Computed values

[r²SCAN] Ca2NiIn8 (P4/mmm, tetragonal): net moment = 0.00 μB per formula unit
[r²SCAN] RbNaTa2O6 (C2/m, monoclinic): net moment = 0.00 μB per formula unit
[GGA-PBE] Y4Pd3Sb4 (P-43m, cubic): net moment = 0.00 μB per formula unit
[r²SCAN] CuSn2SbTe3Se (R3m, rhombohedral): net moment = 0.00 μB per formula unit